Within DFT (r2SCAN), MoNiAs2 in P63/mmc is found to have a 450 nm reflectance of 48 %, a 550 nm reflectance of 52 %, a 633 nm reflectance of 50 % and a 650 nm reflectance of 50 %.

Fe$_{2}$ICl$_{6}$ in C2/c was studied in r2SCAN+U+rVV10, where its D(E$_{F}$) equals 0.11 per eV per atom.

Within DD-RSH-CAM, Li in an interstitial position (Li$_\text{i}$) in 2H-molybdenum(IV) sulfide in P6$_{3}$/mmc is found to have a (+/0) CTL above the VBM of 1.38 eV and a (+/0) CTL below the CBM of 0.09 eV.

Rb₂InBiI₆ in #148 was studied in DFT (PBEsol), where its bulk modulus B$_{0}$ equals 13 GPa.

Within DFT (r2SCAN), LaGaGe$_{2}$ in P$\bar{3}$m1 is found to have a formation enthalpy of -0.58 eV atom⁻¹.

La5Mg24 in I-43m was studied in DFT (r2SCAN), where its formation enthalpy equals -0.05 eV atom⁻¹.

1T-silicon ditelluride was studied in LDA+SOC, where its atomic volume equals 25.9 A^3/atom.

Within DFT (r2SCAN), YCo$_{4}$Ga in F$\bar{4}$3m is found to have a free-carrier plasma energy without interband screening of 3.72 eV, a lowest plasmon energy of 14.99 eV, an α$_{s}$ (opaque sample) of 40 %, a luminous transmittance T$_{lum}$ for a 10 nm thin film of 19 % and an average interband contribution to Im(ε) in the 800–2500 nm range of 44.

Ag$_{2}$PdCl$_{4}$ (silver tetrachloropalladate) in Cmce was studied in DFT (r2SCAN), where its Bader volume averaged over Ag sites equals 20.0 Å³, its Bader volume averaged over Pd sites equals 18.0 Å³ and its Bader volume averaged over Cl sites equals 26.1 Å³.

Within DFT (r2SCAN), HoRh$_{2}$P$_{2}$ in I4/mmm is found to have an atomic volume of 15.7 A^3/atom.

Within r2SCAN with HSE06 band edges, a Mg antisite on the W site (Mg$_\text{W}$) in cubic double perovskite barium magnesium tungstate is found to have a ZPL energy for electron capture by the -3 charge state of 1.93 eV, a structural relaxation energy after a defect of charge -3 captures an electron of 0.74 eV, a mean phonon energy ħω for electron capture at q = -3 of 51 meV, a S (Huang–Rhys, lower bound) for e⁻ capture at q = -3 of 14.4, a classical energy barrier to non-radiative electron capture by the defect in charge state -3 of 0.48 eV and an emission maximum assuming radiative electron capture by a center of charge -3 of 1.19 eV.

beta-silver aluminum oxide (+3% [001] uniaxial strain) was studied in DFT (PBEsol), where its lowest zone-center optical phonon frequency (negative if imaginary) equals 48.00 cm⁻¹.

Within DFT (r2SCAN), BeInPO$_{4}$ in Pna2$_{1}$ is found to have a beryllium electric field gradient (V$_{zz}$) of -0.082 ×10²¹ V/m², an EFG asymmetry parameter η at the Be site of 0.59, an absolute value of eQV_zz/h at the beryllium nucleus of 0.105 MHz, a max. NQR freq. (Be) of 0.055 MHz, an indium electric field gradient (V$_{zz}$) of -7.76 ×10²¹ V/m² and an EFG asymmetry parameter η at the In site of 0.62.

Within r2SCAN+rVV10 with HSE06 band edges, Cd on In's site in AgCd2InS4 in I-42m is found to have a (0/-) CTL above the VBM of 0.12 eV and a (0/-) CTL below the CBM of 1.64 eV.

Within DFT (r2SCAN), CaCuN in P4$_{2}$/mmc (at a temperature of 600 K) is found to have a median mean free path (MFP) of heat-conducting phonons of 5.4 nm, a v$_{median}$ of heat-carrying phonons of 3.0 km/s and a median relaxation time τ of the heat carriers of 1.9 ps.

Within HSE12s, ordered Hg$_{0.5}$Zn$_{0.5}$Se in R3m is found to have a theoretical smallest valence-to-conduction band gap at the same k-point of 0.712 eV.